| compound | symmetry | method | result |
|---|---|---|---|
| hexagonal AlTi2V2N3 | P63/mmc | GGA-PBEsol | unit cell volume 167.5 Å³; number of formula units Z 2 |
| hexagonal WMoS2Te2 | P-6m2 | rVV10 | unit cell volume 133.8 Å³; number of formula units Z 1 |
| tetragonal Li2CuNbS4 | P-42m | r²SCAN | unit cell volume 201.8 Å³; number of formula units Z 1 |
| triclinic Re3Se4Cl | P-1 | PBE+D3(BJ) | unit cell volume 349.1 Å³; number of atoms in the cell 16 |
| WC-type ZrS | P-6m2 | GGA-PBE | unit cell volume (Z = 1) 35.59 Å³; volume per atom 17.79 Å³ |
| rhombohedral GaIn4AsBi4 | R3m | PET-OMat-S (machine-learned potential) | unit cell volume (hexagonal axes) 1111 Å³; number of atoms in the cell 30 |
| B3As2P | Cc | HSE06+D3 | unit cell volume 300.2 Å³; number of formula units Z 4; volume per atom 12.51 Å³ |
| cubic LiTa3N4 | Pm-3m | r²SCAN | unit cell volume 80.40 Å³; number of formula units Z 1; volume per atom 10.05 Å³ |
| monoclinic V4Mo5 | C2/m | GGA-PBEsol | unit cell volume (Z = 2) 255.9 Å³; volume per atom 14.22 Å³ |
| bcc Ti | - | PET-OMat-S (machine-learned potential) | unit cell volume (2 atoms) 34.48 Å³; volume per atom 17.24 Å³ |
| hexagonal Al3P3As8 | P-6 | GGA-PBEsol | unit cell volume 347.9 Å³; number of formula units Z 1 |
| orthorhombic BaCaPd4Zn4 | Cmmm | GGA-PBEsol | unit cell volume 388.2 Å³; number of formula units Z 2 |
| rhombohedral AgLiNb2O6 | R3 | BLYP | unit cell volume (hexagonal axes) 375.0 Å³; number of formula units Z 3 |
| rock-salt SrSe | Fm-3m | LAK | unit cell volume 253.3 Å³; number of formula units Z 4; volume per atom 31.66 Å³ |
| orthorhombic InAlGa2As4 | Amm2 | PET-OMAD-S (machine-learned potential) | unit cell volume (16 atoms) 386.0 Å³ |
| PbZnSeTe | R3m | SevenNet-l3i5 (machine-learned potential) | unit cell volume (hexagonal axes, 12 atoms) 357.4 Å³ |
| trigonal SiC | P3m1 | PET-OMat-S (machine-learned potential) | unit cell volume (10 atoms) 104.9 Å³ |
| sulvanite-type Cu3NbSe4 | - | optB88-vdW | unit cell volume (8 atoms) 183.3 Å³ |
| tetragonal CdZnSe2 | P-4m2 | SevenNet-l3i5+D3(BJ) (machine-learned potential) | unit cell volume 102.4 Å³; number of formula units Z 1; volume per atom 25.59 Å³ |
| monoclinic CuNb3O8 | P21/c | r2SCAN+rVV10 | unit cell volume (48 atoms) 548.6 Å³ |
| rhombohedral Be3B2O3N2 | R3m | r²SCAN | unit cell volume (hexagonal axes) 192.6 Å³; number of formula units Z 3 |
| monoclinic In3GaAl2Te6 | Cm | SevenNet-l3i5+D3(BJ) (machine-learned potential) | unit cell volume (24 atoms) 773.1 Å³ |
| orthorhombic Cd2Zn3Se4Te | Imm2 | PET-MAD-S 1.6 (machine-learned potential) | unit cell volume 523.6 Å³; number of formula units Z 2 |
| Ga2SeS | Pmn21 | MACE-MPA-0 (machine-learned potential) | unit cell volume (8 atoms) 205.2 Å³ |